| Compound | Space group | Case | Method | Vacuum work function [eV] |
|---|---|---|---|---|
| HfTiAl | P63/mmc | (21-30)-oriented surface | DFT-r2SCAN | 4.07 |